First-principles data

When C4H18Cl2CuN10O2 (P-1) is calculated with r²SCAN+rVV10, the m*h,b is 13 m_e.

We ran r²SCAN+rVV10 on KZnP (P-6m2) and found that its effective mass of holes in the a–b plane is 0.31 m_e and its mh* along c is 8.9 m_e.

When Co(H2SeO3)2Cl2·2H2O (P2_1/c) is calculated with r²SCAN+U+rVV10, the m*h (5° off [101]) is 11 m_e and the m*h (7° off [10−1]) is 23 m_e.

We ran r2SCAN on YBi15Ti12O48 (P1) and found that its hole mass mh at 7° off the b-axis is 1.9 m_e and its hole effective mass at 7° from the a axis is 5.2 m_e.

When MgGeWO6 (P-31c) is calculated with r2SCAN, the effective mass of holes in the a–b plane is 5.9 m_e and the mh* along c is 1.4 m_e.

When KAg2HfF8 (P-1) is calculated with r2SCAN, the m*h (5° off [1−11]) is 17 m_e and the m*h (22° off [011]) is 33 m_e.

We ran r²SCAN+rVV10 on CsAgScCl5 (C2/c) and found that its valence-band hole effective mass at an angle of 12° to the reciprocal axis a* is 1.6 m_e, its m*h,b is 2.6 m_e and its hole eff. mass (12° from c) is 4.3 m_e.

When Rb3Y2InO6 (C2/m) is calculated with r2SCAN, the m*h (16° off [101]) is 3.4 m_e, the m*h,b is 4.4 m_e and the m*h (8° off [10−1]) is 4.5 m_e.

When RbAc(HF2)2F2 (C2/c) is calculated with r2SCAN, the mh* along c is 3.4 m_e.

When TiGeTe6 (C2/m) is calculated with r²SCAN+rVV10, the hole eff. mass (2° from c) is 0.19 m_e, the m*h,b is 0.26 m_e and the valence-band hole effective mass at an angle of 2° to the reciprocal axis a* is 4.9 m_e.

We ran r²SCAN+rVV10 on RbAgPtBr6 (P312) and found that its effective mass of holes in the a–b plane is 8.8 m_e and its mh* along c is 9.0 m_e.

We ran r²SCAN+rVV10 on K2ZrSe2S (C2/c) and found that its hole eff. mass (3° from c) is 0.36 m_e, its m*h,b is 8.8 m_e and its valence-band hole effective mass at an angle of 3° to the reciprocal axis a* is 9.3 m_e.

When C16H13BrN2O3 (Cc) is calculated with r²SCAN+rVV10, the m*h,b is 3.6 m_e.

We ran r²SCAN+rVV10 on HfTe4Cl6 (P-1) and found that its m*h (11° off [01−1]) is 1.3 m_e, its valence-band hole effective mass at an angle of 15° to the reciprocal axis a* is 3.2 m_e and its m*h (23° off [011]) is 9.3 m_e.

We ran r²SCAN+rVV10 on C15H7N3S2 (P21/m) and found that its m*h,b is 3.0 m_e and its hole effective mass along the a axis is 3.9 m_e.

When Na2TmWO4(PO4) (Ibca) is calculated with r2SCAN, the m*h,b is 8.2 m_e, the hole effective mass along the a axis is 8.5 m_e and the mh* along c is 35 m_e.

We ran r²SCAN+rVV10 on Ca3CdBr6Cl2 (C2/m) and found that its hole effective mass mh* at 14° from the (001) normal is 1.9 m_e, its m*h,b is 6.1 m_e and its hole effective mass at 14° from the a axis is 9.8 m_e.

When MgMnSiO5 (P-1) is calculated with r²SCAN+U, the m*h (9° off [11−1]) is 3.1 m_e, the valence-band hole effective mass at an angle of 19° to the reciprocal axis a* is 14 m_e and the hole mass mh at 28° off the b-axis is 19 m_e.

When SrCa2PN (P4/mmm) is calculated with r2SCAN, the effective mass of holes in the a–b plane is 0.67 m_e and the mh* along c is 0.18 m_e.

When C16H16CdN6O8 (P-1) is calculated with r²SCAN+rVV10, the m*h (11° off [10−1]) is 17 m_e, the m*h (20° off [1−11]) is 30 m_e and the m*h (20° off [011]) is 40 m_e.

We ran r2SCAN on AgIr2F11 (I4/mcm) and found that its effective mass of holes in the a–b plane is 25 m_e.

We ran r2SCAN on Pm2UO6 (Immm) and found that its hole effective mass along the a axis is 1.1 m_e, its m*h,b is 2.0 m_e and its mh* along c is 2.5 m_e.

We ran r2SCAN on Zr2Pd2InBi (I-42d) and found that its effective mass of holes in the a–b plane is 0.89 m_e and its mh* along c is 0.96 m_e.

We ran r²SCAN+rVV10 on Cs2NaLi3As2 (Pm) and found that its m*h,b is 0.30 m_e, its mh* along c is 1.4 m_e and its hole effective mass along the a axis is 49 m_e.

When NaLiPo (Pnma) is calculated with r²SCAN+rVV10, the hole effective mass along the a axis is 0.32 m_e, the mh* along c is 1.2 m_e and the m*h,b is 2.9 m_e.

When CsNiCoCl6 (P312) is calculated with r²SCAN+U+rVV10, the effective mass of holes in the a–b plane is 4.8 m_e and the mh* along c is 14 m_e.

When Cd2(HF2)(PF6)F2 (P-1) is calculated with r2SCAN, the m*h (5° off [1−10]) is 2.9 m_e and the m*h (14° off [110]) is 13 m_e.

When C5H6N2 (P2_12_12_1) is calculated with r²SCAN+rVV10, the mh* along c is 5.0 m_e and the hole effective mass along the a axis is 5.6 m_e.

When ZnNi4O5 (C2/m) is calculated with r²SCAN+U, the m*h,b is 0.65 m_e and the hole effective mass at 6° from the a axis is 9.5 m_e.

We ran r²SCAN+rVV10 on ordered RbI0.8Br0.2 (Immm) and found that its m*h,b is 2.1 m_e, its hole effective mass along the a axis is 2.3 m_e and its mh* along c is 9.2 m_e.

When La2O2(O2) (Immm) is calculated with r2SCAN, the m*h,b is 1.3 m_e, the mh* along c is 2.0 m_e and the hole effective mass along the a axis is 2.5 m_e.

When Ca2NiTeO6 (P2_1/c) is calculated with r²SCAN+U, the hole effective mass mh* at 5° from the (001) normal is 1.7 m_e, the m*h,b is 3.4 m_e and the hole effective mass at 5° from the a axis is 3.9 m_e.